r²SCAN gives Pd6 Sb4 Sr1 (P-6m2) a Pd 4d PDOS per atom integrated over occupied states of 9.4, a centroid of the occupied Pd 4d PDOS (EF = 0) of -3.29 eV, a Sb 5s PDOS per atom integrated over occupied states of 1.6, a centroid of the occupied Sb 5s PDOS (EF = 0) of -10.05 eV, a Sb 5p PDOS per atom integrated over occupied states of 3.5 and a centroid of the occupied Sb 5p PDOS (EF = 0) of -3.85 eV.